Calculated properties

compound & symmetry & method & cell volume V [Å³] & number of atoms in the cell \\
\hline
KTiOS & Pmm2 & DFT-PBE & 89.35 & 4 \\